First-principles data

[DFT (r2SCAN)] TlHfF5 [Amm2, orthorhombic]: total magnetic moment = 0.00 μB per formula unit
[rSCAN] TiBiS2 [P-6m2] (remark: another spin order may be lower): magnetic moment = 0.85 μB per formula unit
[DFT (r2SCAN)] Co4N [Pm-3m, cubic]: magnetic moment = 6.87 μB per formula unit
[DFT (r2SCAN)] AgAu8In2 [Immm, orthorhombic]: magnetic moment per formula unit = 0.00 μB